r2SCAN+DMFT at 600 K with a fixed double counting predicts that VCo (space group #221) has a magnetic ions' share of the states at the poorer edge of the gap by DMFT, taken as 0 if there is no gap or a wide band sets it of 0.00 % and an electronic heat capacity coefficient by DMFT of 23.0 mJ/(mol K²).

r2SCAN+rVV10 gives Cs2Se3 (space group Cmc21) a vibrational entropy (50 K) of 63.0 J/(mol K), a vibrational entropy (100 K) of 127.0 J/(mol K), a vibrational entropy (200 K) of 205.0 J/(mol K), a vibrational entropy (298 K) of 253.0 J/(mol K), a vibrational entropy (600 K) of 339.0 J/(mol K) and a vibrational entropy (1000 K) of 402.5 J/(mol K).

r²SCAN predicts that Mg3Ni2In2 (space group #166) has an energy above hull of 15 meV/atom, a cohesive energy of 2.93 eV/atom, a states at Fermi level of 0.31 per eV per atom, an unenhanced Sommerfeld coefficient of 5.11 mJ/(mol K²) and a density of 5.66 g/cm³.

PBEsol+DMFT gives Pd3In (space group #221) an electronic heat capacity coefficient γ of 4.728 mJ/(mol K²).

r²SCAN predicts that Ti4GePN2 (space group #187) has an energy above hull of 49 meV/atom, a cohesive energy of 5.87 eV/atom, a states at Fermi level of 0.37 per eV per atom, an unenhanced Sommerfeld coefficient of 6.96 mJ/(mol K²) and a density of 5.38 g/cm³.

r²SCAN gives Sc3Zr2TaN6 (space group #12) an energy above hull of 62 meV/atom, a cohesive energy of 6.98 eV/atom, a states at Fermi level of 0.27 per eV per atom, an unenhanced Sommerfeld coefficient of 7.7 mJ/(mol K²), a density of 7.07 g/cm³ and a formation energy with spin-orbit coupling of -1.963 eV/atom.

r²SCAN gives spinel Co3Se4 (space group Fd-3m) a vibrational entropy (50 K) of 13.3 J/(mol K), a vibrational entropy (100 K) of 56.7 J/(mol K), a vibrational entropy (200 K) of 142.1 J/(mol K), a vibrational entropy (298 K) of 203.7 J/(mol K), a vibrational entropy (600 K) of 320.6 J/(mol K) and a vibrational entropy (1000 K) of 408.8 J/(mol K).

PBEsol+DMFT gives Ti3Ru2Ir (space group #139) an electronic heat capacity coefficient γ of 10.416 mJ/(mol K²).

PBEsol+DMFT gives Sn2V2CGe3 (space group #25) (fixed Sn2Si2CGe3 cell) an electronic heat capacity coefficient γ of 26.624 mJ/(mol K²).

r²SCAN gives Ba3SrAu3 (space group #11) an energy above hull of 44 meV/atom, a cohesive energy of 3.26 eV/atom, a states at Fermi level of 0.65 per eV per atom, an unenhanced Sommerfeld coefficient of 10.78 mJ/(mol K²), a density of 6.37 g/cm³ and a formation energy with spin-orbit coupling of -0.655 eV/atom.

r2SCAN+U+rVV10 predicts that CsCrCl3 (space group #15) has a vibrational entropy (50 K) of 34.0 J/(mol K), a vibrational entropy (100 K) of 82.5 J/(mol K), a vibrational entropy (200 K) of 152.5 J/(mol K), a vibrational entropy (298 K) of 198.5 J/(mol K), a vibrational entropy (600 K) of 283.5 J/(mol K) and a vibrational entropy (1000 K) of 346.5 J/(mol K).

r2SCAN+rVV10 predicts that ordered Ba2.5Sr0.5Sb2 (space group #12) has an energy above hull of 78 meV/atom, a cohesive energy of 3.64 eV/atom, a states at Fermi level of 0.04 per eV per atom, an unenhanced Sommerfeld coefficient of 0.50 mJ/(mol K²), a density of 4.84 g/cm³ and a formation energy with spin-orbit coupling of -1.217 eV/atom.

r2SCAN+rVV10 gives Tl2Au2P2Se6 (space group #12) a vibrational entropy (50 K) of 144 J/(mol K), a vibrational entropy (100 K) of 272 J/(mol K), a vibrational entropy (200 K) of 437 J/(mol K), a vibrational entropy (298 K) of 545 J/(mol K), a vibrational entropy (600 K) of 746 J/(mol K) and a vibrational entropy (1000 K) of 898 J/(mol K).

PBEsol+DMFT predicts that gamma-MnS (space group #186) (at 6 GPa) (remark: not the ground state) has an electronic heat capacity coefficient γ of 6.194 mJ/(mol K²).

r²SCAN predicts that BaCa3Zn4 (space group P4/mmm) has an energy above hull of 69 meV/atom, a cohesive energy of 1.95 eV/atom, a states at Fermi level of 0.69 per eV per atom, an unenhanced Sommerfeld coefficient of 12.96 mJ/(mol K²) and a density of 4.01 g/cm³.

r²SCAN gives Ca3Pd7Ge4 (space group C2/m) an energy above hull of 21 meV/atom, a cohesive energy of 4.34 eV/atom, a states at Fermi level of 0.46 per eV per atom, an unenhanced Sommerfeld coefficient of 15.3 mJ/(mol K²) and a density of 7.65 g/cm³.

r²SCAN gives Y2ScRuGa3Ge2 (space group #38) an energy above hull of 2 meV/atom, a cohesive energy of 4.67 eV/atom, a states at Fermi level of 0.26 per eV per atom, an unenhanced Sommerfeld coefficient of 5.49 mJ/(mol K²) and a density of 6.61 g/cm³.

PBEsol+DMFT gives Hf2V2C3 (space group C2/m) an electronic heat capacity coefficient γ of 7.798 mJ/(mol K²).

r2SCAN+rVV10, harmonic predicts that SrCu2O4 (space group #88) has a ratio of the lowest phonon gap's upper edge to its lower (1 if there is no gap) by r2SCAN of 1.15, a zero-point energy by r2SCAN of 67.1 meV per atom and a vibrational entropy at 298 K by r2SCAN of 133.7 J/(mol K).

Experiment gives Cu3Sb (phase not stated) a formation enthalpy of -2.5 kcal/mol (298 K). r²SCAN predicts that Cu3Sb (space group #194) has an energy above hull of 89 meV/atom, a cohesive energy of 3.47 eV/atom, a states at Fermi level of 0.24 per eV per atom, an unenhanced Sommerfeld coefficient of 2.24 mJ/(mol K²), a density of 8.90 g/cm³ and a formation energy with spin-orbit coupling of 0.092 eV/atom.

r²SCAN gives BaCaRh2N2 (space group P-4m2) an energy above hull of 6 meV/atom, a cohesive energy of 4.76 eV/atom, a states at Fermi level of 0.37 per eV per atom, an unenhanced Sommerfeld coefficient of 5.22 mJ/(mol K²) and a density of 6.20 g/cm³.

r²SCAN gives TiCoRhIr (space group #47) an energy above hull of 48 meV/atom, a cohesive energy of 6.06 eV/atom, a states at Fermi level of 0.65 per eV per atom, an unenhanced Sommerfeld coefficient of 6.16 mJ/(mol K²), a density of 12.41 g/cm³ and a formation energy with spin-orbit coupling of -0.570 eV/atom.

r²SCAN gives Ho5S7 (space group C2/m) an energy above hull of 3 meV/atom, a states at Fermi level of 0.11 per eV per atom, an unenhanced Sommerfeld coefficient of 3.1 mJ/(mol K²) and a density of 6.49 g/cm³.

PBEsol+DMFT predicts that CaRhSi (space group #129) has an electronic heat capacity coefficient γ of 3.315 mJ/(mol K²).

r²SCAN predicts that Hf2Ir (space group I4/mcm) has an energy above hull of 57 meV/atom, a cohesive energy of 7.37 eV/atom, a states at Fermi level of 0.86 per eV per atom, an unenhanced Sommerfeld coefficient of 6.12 mJ/(mol K²), a density of 15.33 g/cm³ and a formation energy with spin-orbit coupling of -0.767 eV/atom.

PBEsol+DMFT predicts that Nb2CN (space group #36) has an electronic heat capacity coefficient γ of 5.096 mJ/(mol K²).

r²SCAN gives Ca3Co3N5 (space group #2) an energy above hull of 56 meV/atom, a cohesive energy of 4.56 eV/atom, a states at Fermi level of 0.20 per eV per atom, an unenhanced Sommerfeld coefficient of 5.2 mJ/(mol K²) and a density of 4.33 g/cm³.

PBEsol+DMFT gives Ti6Sc2O (space group #164) an electronic heat capacity coefficient γ of 22.383 mJ/(mol K²).

r²SCAN predicts that PrNiP (space group #194) has an energy above hull of 11 meV/atom, a states at Fermi level of 0.64 per eV per atom, an unenhanced Sommerfeld coefficient of 4.56 mJ/(mol K²) and a density of 6.84 g/cm³.

r²SCAN gives Mg2RhPt3Si4 (space group #115) an energy above hull of 86 meV/atom, a cohesive energy of 5.17 eV/atom, a states at Fermi level of 0.32 per eV per atom, an unenhanced Sommerfeld coefficient of 7.5 mJ/(mol K²), a density of 8.81 g/cm³ and a formation energy with spin-orbit coupling of -0.705 eV/atom.

r²SCAN predicts that CaMg2N2 (space group #164) has an isochoric heat capacity (50 K) of 7.5 J/(mol K), an isochoric heat capacity (100 K) of 32.0 J/(mol K), an isochoric heat capacity (200 K) of 75.5 J/(mol K), an isochoric heat capacity (298 K) of 97.0 J/(mol K), an isochoric heat capacity (600 K) of 116.5 J/(mol K) and an isochoric heat capacity (1000 K) of 121.5 J/(mol K).

r2SCAN+rVV10 gives ordered MoTe0.5Se0.5S (space group #156) a vibrational entropy (50 K) of 6.0 J/(mol K), a vibrational entropy (100 K) of 21.6 J/(mol K), a vibrational entropy (200 K) of 54.6 J/(mol K), a vibrational entropy (298 K) of 79.5 J/(mol K), a vibrational entropy (600 K) of 128.7 J/(mol K) and a vibrational entropy (1000 K) of 166.2 J/(mol K).